Crystal  Symmetry  System  Functional  Remark  Result
PuNaAs₂O₇  P1, #1  -  r²SCAN+U  -  energy above the ground-state hull 126 meV per atom; calculated density 5.16 g/cc
amorphous LaSiO (atomic ratio La:Si:O = 18.2:18.2:63.6)  -  Ta-on-La substitution (Ta_La), mean over sites  DFT-HSE06  this method missed its lab check; a learned potential made the glass  unrelaxed charge transition level from E_VBM, -1 → 0 in the -1 geometry 3.32 eV; E_CBM − ε_vert(-1→0) 2.52 eV
MoZnCa₂O₆  P2₁/c, #14  -  DFT-r2SCAN  -  electronic band gap at the r2SCAN level without SOC 2.65 eV
Mg4RhCu  I422  -  PET-OMat-S (machine-learned potential)  -  frequency of the lowest Γ-point optical mode (negative values denote imaginary frequencies) 108.8 cm-1